Computed values

Task: estimate the DFT (r2SCAN) result for monoclinic C1 Co2 Zr8 in C2/m, #12.
Answer: modulus of elasticity in shear 50.1 GPa, modulus of elasticity 130 GPa, ν 0.30, crystallographic density Dx 6.78 g cm⁻³, modulus of hydrostatic compression 108 GPa and universal anisotropic index 0.39

Task: estimate the DFT (r2SCAN) result for tetragonal Ba9 Ge4 O1 in I4/m, #87.
Answer: average vibrational frequency of the barium atoms 69 cm^-1, average vibrational frequency of the germanium atoms 103 cm^-1 and average vibrational frequency of the oxygen atoms 222 cm^-1

Q: What does DFT (r2SCAN) give for trigonal H6 K2 Na1 Rh1 in P-3m1, #164?
A: The energy above hull (E_hull) is 1 meV per atom, the cohesive energy per atom is 2.64 eV per atom and the crystallographic density Dx is 2.11 g cm⁻³.

Q: What does a dielectric-dependent hybrid with spin–orbit coupling give for a β-Al0.5In0.25Ga1.25O3/β-(In0.125Ga0.875)2O3 heterostructure, coherently strained to (−201)-oriented β-Al0.5In0.25Ga1.25O3?
A: The conduction band discontinuity ΔEc (positive if higher in β-(In0.125Ga0.875)2O3) is -0.316 eV, the theoretical Eg(β-Al0.5In0.25Ga1.25O3) is 5.127 eV and the theoretical Eg(β-(In0.125Ga0.875)2O3) is 4.841 eV.

Task: estimate the DFT (r2SCAN) result for delta-tungsten trioxide (at 300 K).
Answer: cubic-to-harmonic force ratio in percent at classical thermal displacements 13, four-phonon percentage of the total scattering rate of heat-carrying phonons 7 and percentage contribution of tunneling to thermal conductivity 12

Q: What does r²SCAN+rVV10 give for a fluorite-type PtIn2(111)/cubic Rb2O(111) stack, fit 3?
A: The shortest interatomic distance across the interface is 3.46 Å and the dipole-induced potential shift at the interface is 2.47 eV.

Q: What does hybrid DFT (HSE06) give for tetragonal K1 Se4 Tl2 V1 in I-42m, #121?
A: The theoretical energy band gap is 2.17 eV.

Task: estimate the hybrid DFT (HSE06) result for orthorhombic Ce3 O8 Pu1 in Cmmm, #65.
Answer: theoretical Eg^dir 2.71 eV

Task: estimate the DFT (r2SCAN) result for cubic Ni1 S4 Zr2 in Fd-3m, #227.
Answer: reflectivity at 450 nm 33 %, reflectivity at 550 nm 25 %, reflectivity at 633 nm 41 % and reflectivity at 650 nm 44 %

Q: What does hybrid DFT (HSE06) give for Cd4HgSe5 in I-4?
A: The E_f is -0.66 eV per atom.

Q: What does DFT (r2SCAN) give for wurtzite BeO in P63mc?
A: The heat capacity per unit mass at 300 K is 1.03 kJ/(kg K).

Task: estimate the DFT (r2SCAN) result for tetragonal Lu1 Pt2 Si2 in I4/mmm, #139.
Answer: density of states at the Fermi level with spin-orbit coupling 0.49 per eV per atom and cohesive energy Ec including the spin-orbit interaction 5.75 eV per atom

Q: What does hybrid DFT (HSE06) give for tetragonal Cd4 Se5 Sn1 in I4/mmm, #139 (-1% uniaxial strain along [110])?
A: The electronic DOS in a window of about ±0.2 eV centered on the Fermi energy is 0.102 states/eV per atom, the energy relative to the unstrained structure is 0.718 meV per atom and the uniaxial stress (tension positive) is -0.925 GPa.

Q: What does DFT (r2SCAN) give for monoclinic Gd2 O6 W1 in P2/c, #13 (at 300 K)?
A: The ω at 50% κph accumulation is 48 cm^-1 and the ω at 90% κph accumulation is 131 cm^-1.

Q: What does DFT (r2SCAN) give for Hf4NiAs in I422?
A: The interband ε2 at 0.5 eV is 72, the interband ε2 at 0.75 eV is 63, the interband ε2 at 1 eV is 45, the interband ε2 at 1.25 eV is 37, the interband ε2 at 1.5 eV is 23 and the interband ε2 at 2 eV is 17.

Task: estimate the r²SCAN+U result for Cu5Co4AlO10 in R-3m.
Answer: average volume per atom 9.9 Å3/atom

Task: estimate the SevenNet-l3i5 (machine-learned potential) result for monoclinic Fe1 Ni2 S4 in C2/m, #12 (remark: doubtful: the cell is unstable against strain in DFT).
Answer: shear modulus (VRH average) 26.71 GPa, E_Hill 73.38 GPa, isotropic Poisson ratio (VRH) 0.374, aggregate compressional wave velocity VP 5.079 km s⁻¹, shear sound speed (polycrystalline) 2.280 km s⁻¹ and θD from the mean sound velocity 318.3 K

Q: What does r²SCAN+rVV10 give for a cubic LaZn(110)/monoclinic HfZrO4(10-2) [ferroelectric hafnia (210)] stack (remark: this method failed a lab check: work of separation)?
A: The work of interfacial separation is 2.00 J/m^2.

Q: What does optB88-vdW give for a neutral indium-on-gallium antisite defect (In_Ga) (site 1 of 2) in orthorhombic ordered BaIn0.5Ga1.5 in Fmmm, #69 (24-atom cell, from the pure elements) (remark: doubtful: it includes the strain energy of another functional's geometry)?
A: The defect formation enthalpy ΔHf is 0.30 eV.

Q: What does DFT (r2SCAN) give for rhombohedral B2 S6 Sn1 Sr1 in R-3, #148 (at 300 K)?
A: The κ_lat is 1.4 W m⁻¹ K⁻¹, the κL (isotopically pure) is 1.4 W m⁻¹ K⁻¹, the polycrystalline lattice thermal conductivity (100 nm grain size) is 1.1 W m⁻¹ K⁻¹, the phonon thermal diffusivity Dph is 0.94 mm²/s, the constant-volume volumetric heat capacity ρc_v is 1.50 MJ/(m³ K) and the heat-capacity-weighted anharmonic phonon linewidth as a percentage of frequency is 3.5.

Task: estimate the PET-OMat-S (machine-learned potential) result for Hg2Zn3SSe4 in R3m.
Answer: single-crystal elastic constant C44 19.12 GPa, isotropic Poisson ratio (VRH) 0.316, aggregate compressional wave velocity VP 3.581 km s⁻¹, shear sound speed (polycrystalline) 1.857 km s⁻¹ and θD from the mean sound velocity 209.9 K

Task: estimate the DFT-PBEsol result for the (001) orthorhombic Pt1 V2 surface in Fmmm, #69 (17.6 Å film).
Answer: surface energy γ 3.46 J/m^2

Q: What does DFT (r2SCAN) give for monoclinic ordered Hf0.5Ti2.5MoGa2 in C2/m, #12 (+0.8% biaxial strain in the (001) plane)?
A: The lowest optical-branch frequency at the BZ center (negative for an imaginary mode) is 86.34 cm^-1.

Q: What does PBEsol+U give for Bi2RuO5 in P21/c?
A: The optical permittivity ε_opt is 9.27, the RI is 3.04, the optical birefringence is 0.445, the optical reflectivity at photon energies below Eg is 0.256, the electronic dipole polarizability is 20.2 Å³ per formula unit and the highest polar LO phonon frequency is 707 cm^-1.

Q: What does r²SCAN+U give for MnAsO4 in P21/c (at 300 K)?
A: The κL ∥ a (within one 100 nm grain) is 3.0 W m⁻¹ K⁻¹, the κL along b in a single 100 nm grain is 2.7 W m⁻¹ K⁻¹ and the c-axis κph within one 100 nm crystallite is 3.3 W m⁻¹ K⁻¹.

Task: estimate the DFT (r2SCAN) result for tetragonal Ca2 H7 K3 in I4/mmm, #139.
Answer: energy above hull (E_hull) 32 meV per atom, cohesive energy per atom 2.37 eV per atom and crystallographic density Dx 1.51 g cm⁻³

Q: What does DFT (LDA) give for cubic Ni3 Rh1 in Pm-3m, #221?
A: The magnetization M is 0.53 Bohr magnetons per atom.

Task: estimate the DFT (r2SCAN) result for La2ScInO6 in P21/c.
Answer: average partial charge on lanthanum by Bader partitioning 2.14 e, average partial charge on scandium by Bader partitioning 2.08 e, average partial charge on indium by Bader partitioning 1.93 e and average partial charge on oxygen by Bader partitioning -1.38 e

Task: estimate the r²SCAN+rVV10 with HSE06 band edges result for a lanthanum-for-mercury substitution (La_Hg) in rhombohedral As1 Hg1 In1 Se1 in R3m, #160.
Answer: (+/0) donor level above the valence band 0.20 eV and (+/0) donor level below the conduction band 0.00 eV

Task: estimate the hybrid DFT (HSE06) result for triclinic As2 Ca1 P1 in P-1, #2.
Answer: theoretical energy band gap 0.19 eV

Q: What does r²SCAN with HSE06 band edges give for an oxygen vacancy (V_O) in orthorhombic Ba1 C2 Ca2 F2 O6 in Cmcm, #63 (site 16h at 0.2 0.16 0.13) (remark: further charges may be stable)?
A: The (2+/+) double donor level above the valence band is 1.78 eV, the (2+/+) double donor level below the conduction band is 5.00 eV, the (+/0) donor level above the valence band is 2.63 eV and the (+/0) donor level below the conduction band is 4.15 eV.

Q: What does DFT (r2SCAN) give for triclinic Ag4 Au3 Pt2 in P-1, #2?
A: The average partial charge on platinum by Bader partitioning is -0.28 e, the average partial charge on silver by Bader partitioning is 0.24 e and the average partial charge on gold by Bader partitioning is -0.14 e.